Crystal & Space group & Method & Unit cell volume [Å³] & Number of atoms in the cell \\
\hline
WC-type VN & P-6m2 & DFT-r2SCAN & 16.97 & 2 \\